Calculated properties

spinel CdIn2O4 [Fd-3m], electrons by HSE06+SOC → Seebeck coefficient at 900 K and a carrier concentration of 1e+18 cm⁻³ -447 uV/K, Seebeck coefficient at 900 K and a carrier concentration of 1e+19 cm⁻³ -254 uV/K, Seebeck coefficient at 900 K and a carrier concentration of 1e+20 cm⁻³ -95 uV/K
1T-PtSe2 [P-3m1], holes by HSE06+SOC → Seebeck coefficient at 900 K and a carrier concentration of 1e+18 cm⁻³ -104 uV/K, Seebeck coefficient at 900 K and a carrier concentration of 1e+19 cm⁻³ -92 uV/K, Seebeck coefficient at 900 K and a carrier concentration of 1e+20 cm⁻³ 30 uV/K
cubic SrSi2 [P4_332], CB electrons by HSE06+SOC → Seebeck coefficient at 900 K and a carrier concentration of 1e+18 cm⁻³ 84 uV/K, Seebeck coefficient at 900 K and a carrier concentration of 1e+19 cm⁻³ 81 uV/K, Seebeck coefficient at 900 K and a carrier concentration of 1e+20 cm⁻³ 41 uV/K, Seebeck coefficient at 900 K and a carrier concentration of 1e+21 cm⁻³ -101 uV/K
hexagonal TbAuSn [P6_3mc], holes by r²SCAN+SOC (remark: The undoped crystal's own electrons and holes change the coefficient by 10 μV/K or more up to 10²⁰ per cm³ at 300 K, up to 10²⁰ at 600 K and up to 10²⁰ at 900 K, and the second set's often at heavier doping and lower temperature too. Those values, of which some even have their sign reversed, hang on the overlap, and on giving electrons and holes the same relaxation time. r2SCAN can close a real gap. In the DFT code and without spin-orbit coupling, HSE06 gives these bands no gap) → Seebeck coefficient at 900 K and a carrier concentration of 1e+18 cm⁻³ -20 uV/K, Seebeck coefficient at 900 K and a carrier concentration of 1e+19 cm⁻³ -20 uV/K, Seebeck coefficient at 900 K and a carrier concentration of 1e+20 cm⁻³ -13 uV/K, Seebeck coefficient at 900 K and a carrier concentration of 1e+21 cm⁻³ 22 uV/K
BiMg2GaO6 [R3], holes by HSE06+SOC → Seebeck coefficient at 900 K and a carrier concentration of 1e+18 cm⁻³ 884 uV/K, Seebeck coefficient at 900 K and a carrier concentration of 1e+19 cm⁻³ 686 uV/K, Seebeck coefficient at 900 K and a carrier concentration of 1e+20 cm⁻³ 488 uV/K, Seebeck coefficient at 900 K and a carrier concentration of 1e+21 cm⁻³ 291 uV/K
orthorhombic Ba5P4 [Cmce], holes by r²SCAN+SOC (remark: The undoped crystal's own electrons and holes change the coefficient by 10 μV/K or more up to 10¹⁸ per cm³ at 900 K, and the second set's often at heavier doping and lower temperature too. Those values hang on the gap, and on giving electrons and holes the same relaxation time. r2SCAN usually makes a gap too narrow. HSE06 gives these bands a gap of 1.52 eV) → Seebeck coefficient at 900 K and a carrier concentration of 1e+18 cm⁻³ 579 uV/K, Seebeck coefficient at 900 K and a carrier concentration of 1e+19 cm⁻³ 494 uV/K, Seebeck coefficient at 900 K and a carrier concentration of 1e+20 cm⁻³ 301 uV/K, Seebeck coefficient at 900 K and a carrier concentration of 1e+21 cm⁻³ 116 uV/K
trigonal CaPdTeO6 [P-31c], holes by HSE06+SOC (remark: The holes are so heavy that they may hop rather than move in bands, which the calculation assumes) → Seebeck coefficient at 900 K and a carrier concentration of 1e+18 cm⁻³ 858 uV/K, Seebeck coefficient at 900 K and a carrier concentration of 1e+19 cm⁻³ 659 uV/K, Seebeck coefficient at 900 K and a carrier concentration of 1e+20 cm⁻³ 461 uV/K, Seebeck coefficient at 900 K and a carrier concentration of 1e+21 cm⁻³ 263 uV/K
α-BaZn2As2, CB electrons by HSE06+SOC → Seebeck coefficient at 900 K and a carrier concentration of 1e+18 cm⁻³ -423 uV/K, Seebeck coefficient at 900 K and a carrier concentration of 1e+19 cm⁻³ -345 uV/K, Seebeck coefficient at 900 K and a carrier concentration of 1e+20 cm⁻³ -168 uV/K
β-K2Te2 [P6_3/mmc], holes by r²SCAN+SOC (remark: The undoped crystal's own electrons and holes change the coefficient by 10 μV/K or more up to 10¹⁹ per cm³ at 900 K, and the second set's often at heavier doping and lower temperature too. Those values hang on the gap, and on giving electrons and holes the same relaxation time. r2SCAN usually makes a gap too narrow. HSE06 gives these bands a gap of 1.19 eV) → Seebeck coefficient at 900 K and a carrier concentration of 1e+19 cm⁻³ 395 uV/K, Seebeck coefficient at 900 K and a carrier concentration of 1e+20 cm⁻³ 222 uV/K, Seebeck coefficient at 900 K and a carrier concentration of 1e+21 cm⁻³ 85 uV/K
scheelite-type LiBiF4, holes by r²SCAN+SOC → Seebeck coefficient at 900 K and a carrier concentration of 1e+18 cm⁻³ 789 uV/K, Seebeck coefficient at 900 K and a carrier concentration of 1e+19 cm⁻³ 590 uV/K, Seebeck coefficient at 900 K and a carrier concentration of 1e+20 cm⁻³ 392 uV/K, Seebeck coefficient at 900 K and a carrier concentration of 1e+21 cm⁻³ 194 uV/K
tetragonal Ba3GeO5 [I4/mcm], CB electrons by HSE06+SOC → Seebeck coefficient at 900 K and a carrier concentration of 1e+18 cm⁻³ -587 uV/K, Seebeck coefficient at 900 K and a carrier concentration of 1e+19 cm⁻³ -393 uV/K, Seebeck coefficient at 900 K and a carrier concentration of 1e+20 cm⁻³ -224 uV/K, Seebeck coefficient at 900 K and a carrier concentration of 1e+21 cm⁻³ -119 uV/K
Ba(OH)2·3H2O [Pnma], holes by HSE06+SOC (remark: The holes are so heavy that they may hop rather than move in bands, which the calculation assumes) → Seebeck coefficient at 900 K and a carrier concentration of 1e+18 cm⁻³ 847 uV/K, Seebeck coefficient at 900 K and a carrier concentration of 1e+19 cm⁻³ 648 uV/K, Seebeck coefficient at 900 K and a carrier concentration of 1e+20 cm⁻³ 450 uV/K, Seebeck coefficient at 900 K and a carrier concentration of 1e+21 cm⁻³ 252 uV/K
MgSb2Se4 [C2/m], holes by r²SCAN+SOC (remark: The undoped crystal's own electrons and holes change the coefficient by 10 μV/K or more up to 10¹⁸ per cm³ at 900 K, and the second set's often at heavier doping and lower temperature too. Those values hang on the gap, and on giving electrons and holes the same relaxation time. r2SCAN usually makes a gap too narrow. HSE06 gives these bands a gap of 1.21 eV) → Seebeck coefficient at 900 K and a carrier concentration of 1e+18 cm⁻³ 534 uV/K, Seebeck coefficient at 900 K and a carrier concentration of 1e+19 cm⁻³ 438 uV/K, Seebeck coefficient at 900 K and a carrier concentration of 1e+20 cm⁻³ 249 uV/K, Seebeck coefficient at 900 K and a carrier concentration of 1e+21 cm⁻³ 112 uV/K
monoclinic Ba2Ta2O7 [C2/m], holes by HSE06+SOC → Seebeck coefficient at 900 K and a carrier concentration of 1e+18 cm⁻³ 829 uV/K, Seebeck coefficient at 900 K and a carrier concentration of 1e+19 cm⁻³ 631 uV/K, Seebeck coefficient at 900 K and a carrier concentration of 1e+20 cm⁻³ 433 uV/K, Seebeck coefficient at 900 K and a carrier concentration of 1e+21 cm⁻³ 237 uV/K
K2AgBi [Cmcm], holes by HSE06+SOC → Seebeck coefficient at 900 K and a carrier concentration of 1e+18 cm⁻³ 685 uV/K, Seebeck coefficient at 900 K and a carrier concentration of 1e+19 cm⁻³ 554 uV/K, Seebeck coefficient at 900 K and a carrier concentration of 1e+20 cm⁻³ 357 uV/K, Seebeck coefficient at 900 K and a carrier concentration of 1e+21 cm⁻³ 166 uV/K
monoclinic TeO2 [C2/c], holes by r²SCAN+SOC → Seebeck coefficient at 900 K and a carrier concentration of 1e+18 cm⁻³ 688 uV/K, Seebeck coefficient at 900 K and a carrier concentration of 1e+19 cm⁻³ 490 uV/K, Seebeck coefficient at 900 K and a carrier concentration of 1e+20 cm⁻³ 296 uV/K, Seebeck coefficient at 900 K and a carrier concentration of 1e+21 cm⁻³ 131 uV/K
rhombohedral ErAl3(BO3)4 [R32], CB electrons by HSE06 → Seebeck coefficient at 900 K and a carrier concentration of 1e+18 cm⁻³ -770 uV/K, Seebeck coefficient at 900 K and a carrier concentration of 1e+19 cm⁻³ -572 uV/K, Seebeck coefficient at 900 K and a carrier concentration of 1e+20 cm⁻³ -373 uV/K, Seebeck coefficient at 900 K and a carrier concentration of 1e+21 cm⁻³ -173 uV/K
hexagonal RbZnF3, holes by HSE06+SOC (remark: The holes are so heavy that they may hop rather than move in bands, which the calculation assumes) → Seebeck coefficient at 900 K and a carrier concentration of 1e+18 cm⁻³ 854 uV/K, Seebeck coefficient at 900 K and a carrier concentration of 1e+19 cm⁻³ 656 uV/K, Seebeck coefficient at 900 K and a carrier concentration of 1e+20 cm⁻³ 457 uV/K, Seebeck coefficient at 900 K and a carrier concentration of 1e+21 cm⁻³ 256 uV/K
trigonal GaGeO3 [P-31m], holes by HSE06+SOC → Seebeck coefficient at 900 K and a carrier concentration of 1e+18 cm⁻³ 750 uV/K, Seebeck coefficient at 900 K and a carrier concentration of 1e+19 cm⁻³ 552 uV/K, Seebeck coefficient at 900 K and a carrier concentration of 1e+20 cm⁻³ 356 uV/K, Seebeck coefficient at 900 K and a carrier concentration of 1e+21 cm⁻³ 172 uV/K
SnGeO3 [P21/c], holes by HSE06+SOC → Seebeck coefficient at 900 K and a carrier concentration of 1e+18 cm⁻³ 704 uV/K, Seebeck coefficient at 900 K and a carrier concentration of 1e+19 cm⁻³ 506 uV/K, Seebeck coefficient at 900 K and a carrier concentration of 1e+20 cm⁻³ 309 uV/K, Seebeck coefficient at 900 K and a carrier concentration of 1e+21 cm⁻³ 122 uV/K
m-ZrO2, CB electrons by HSE06+SOC → Seebeck coefficient at 900 K and a carrier concentration of 1e+18 cm⁻³ -747 uV/K, Seebeck coefficient at 900 K and a carrier concentration of 1e+19 cm⁻³ -549 uV/K, Seebeck coefficient at 900 K and a carrier concentration of 1e+20 cm⁻³ -352 uV/K, Seebeck coefficient at 900 K and a carrier concentration of 1e+21 cm⁻³ -169 uV/K
CaHgO2 [R-3m], holes by HSE06+SOC → Seebeck coefficient at 900 K and a carrier concentration of 1e+18 cm⁻³ 764 uV/K, Seebeck coefficient at 900 K and a carrier concentration of 1e+19 cm⁻³ 566 uV/K, Seebeck coefficient at 900 K and a carrier concentration of 1e+20 cm⁻³ 371 uV/K, Seebeck coefficient at 900 K and a carrier concentration of 1e+21 cm⁻³ 192 uV/K
wurtzite ZnTe [P6_3mc], holes by r²SCAN+SOC → Seebeck coefficient at 900 K and a carrier concentration of 1e+18 cm⁻³ 604 uV/K, Seebeck coefficient at 900 K and a carrier concentration of 1e+19 cm⁻³ 407 uV/K, Seebeck coefficient at 900 K and a carrier concentration of 1e+20 cm⁻³ 222 uV/K, Seebeck coefficient at 900 K and a carrier concentration of 1e+21 cm⁻³ 78 uV/K
2H-AgInO2, holes by r²SCAN+SOC (remark: The undoped crystal's own electrons and holes change the coefficient by 10 μV/K or more up to 10¹⁸ per cm³ at 600 K and up to 10¹⁹ at 900 K, and the second set's often at heavier doping and lower temperature too. Those values, of which some even have their sign reversed, hang on the gap, and on giving electrons and holes the same relaxation time. r2SCAN usually makes a gap too narrow. HSE06 gives these bands a gap of 1.64 eV) → Seebeck coefficient at 900 K and a carrier concentration of 1e+18 cm⁻³ -169 uV/K, Seebeck coefficient at 900 K and a carrier concentration of 1e+19 cm⁻³ 405 uV/K, Seebeck coefficient at 900 K and a carrier concentration of 1e+20 cm⁻³ 450 uV/K, Seebeck coefficient at 900 K and a carrier concentration of 1e+21 cm⁻³ 252 uV/K